Computed values

crystal & space group & theory & result \\
\hline
SrZnTeO$_5$ & C2/c & HSE06 & unit cell volume (32 atoms) 438.0 Å³; volume per atom 13.69 Å³ \\
ordered Ge$_{0.125}$Si$_{0.875}$ & P6$_3$mc & r²SCAN+rVV10 & unit cell volume (16 atoms) 324.8 Å³ \\